Computed values

* LiH (space group Fm-3m): DFT-r2SCAN magnetization M 0.0 μB/atom
* As2CuO8Sr2 (space group C2/m, #12): DFT-r2SCAN magnetization M 0.0 μB/atom
* NpPuS3 (space group Pnma, #62): DFT-r2SCAN magnetization M 1.8 μB/atom
* Cs2IrO6Rb3 (space group C2/m, #12): DFT-r2SCAN magnetization M 0.2 μB/atom
* BiCrO3 (space group R3c, #161): r2SCAN+U magnetization M 0.0 μB/atom; vs expt.: BiCrO3 (C2/c): saturation moment per atom = 0.01 μB (in a saturating field, approximate weak net moment of antiferromagnet, below 120 K)
* O24P6Sb3Ti (space group R3, #146): r2SCAN+U magnetization M 0.0 μB/atom
* CaLaPrZn (space group I4/mmm): DFT-PBEsol magnetization M 0.7 μB/atom
* Se6TlU2 (space group Immm, #71), +3.6% isotropic strain within the (001) plane: DFT-PBEsol (remark: doubtful: the k-mesh, or the interpolation on it, may be too coarse) magnetization M 0.4 μB/atom